Computed values

Within PET-OMAD-S (machine-learned potential), Li2Ag [R3m] is found to have a conventional cell volume (hexagonal axes) of 151.1 Å³ and a number of formula units Z of 3.